DFT results

| Crystal | Space group | Theory | Result |
|---|---|---|---|
| K6BiH2I | Fm-3m | r2SCAN+rVV10 | total magnetic moment 0.00 μB/formula unit |
| selenium dioxide (SeO2) | Ama2 | r2SCAN+rVV10 | net magnetic moment 0.00 μB/formula unit |